Computed values

- AlTi2Hf3 (Cmmm, no. 65): r²SCAN N(EF) with SOC 0.80 per eV per atom, atomisation energy per atom including spin-orbit effects 5.29 eV per atom
- SnGa9Mg2 (P4/mmm, no. 123): r²SCAN N(EF) with SOC 0.35 per eV per atom
- SnAlCa (P63/mmc, no. 194): r²SCAN N(EF) with SOC 0.11 per eV per atom
- Ga6PuPa (P-6m2, no. 187): r²SCAN N(EF) with SOC 0.83 per eV per atom
- AgPtMgY (F-43m, no. 216): r²SCAN N(EF) with SOC 0.55 per eV per atom
- Al3CuIr2Zr2Hf (Amm2, no. 38): r²SCAN N(EF) with SOC 0.24 per eV per atom, atomisation energy per atom including spin-orbit effects 5.78 eV per atom
- ZnAuCu2 (Pmm2, no. 25): r²SCAN N(EF) with SOC 0.27 per eV per atom
- Hf7B4C4 (Immm, no. 71): r²SCAN N(EF) with SOC 0.16 per eV per atom, atomisation energy per atom including spin-orbit effects 7.49 eV per atom
- Ca3Ir2Al2 (Pbcm): r²SCAN N(EF) with SOC 0.45 per eV per atom, atomisation energy per atom including spin-orbit effects 4.34 eV per atom
- Pt6Rh5Mo (Immm, no. 71): r²SCAN N(EF) with SOC 1.11 per eV per atom
- SnPt12Hf3 (P4/mmm, no. 123): r²SCAN N(EF) with SOC 0.12 per eV per atom
- Ag6Au12Sb (R-3): r²SCAN N(EF) with SOC 0.29 per eV per atom
- ReMn3O6 (P1, no. 1): r²SCAN+U N(EF) with SOC 0.06 per eV per atom
- GaPdRhHf (I-4m2, no. 119): r²SCAN N(EF) with SOC 0.13 per eV per atom
- PaCo2SiC (Cmcm): r²SCAN N(EF) with SOC 0.63 per eV per atom
- Sn6Pd2Ni (P21/c, no. 14): r²SCAN N(EF) with SOC 0.37 per eV per atom
- Al6PtDy2Si4 (R-3m, no. 166): r²SCAN N(EF) with SOC 0.21 per eV per atom
- HfMn5Al7 (Imm2): r²SCAN N(EF) with SOC 0.53 per eV per atom, atomisation energy per atom including spin-orbit effects 3.92 eV per atom
- CrAcOSe2 (C2/m, no. 12): r²SCAN N(EF) with SOC 0.08 per eV per atom